DFT results

Ta₃Ru₃GeSi₂ (P6̄2m, #189)
functional: DFT (PBEsol)
volume of the conventional unit cell: 132.2 Å³
number of atoms in the cell: 9
volume per atom: 14.69 Å³

ordered YZn₀.₅Mg₀.₅ (P4/mmm, #123)
functional: DFT (r2SCAN)
unit cell volume: 100.4 Å³
number of atoms in the cell: 4
volume per atom: 25.11 Å³

SrPbNd₄O₈ (Amm2, #38)
functional: DFT (PBE)
cell volume (Z = 2): 469.4 Å³

Ta3Al5 (Fmm2)
functional: AM05
unit cell volume: 525.3 Å³
number of atoms in the cell: 32